Simulation summary

Compound, Space group, Method, Cell volume per atom [Å^3/atom]
C2Li2Ta, No. 164, DFT (PBE), 10.5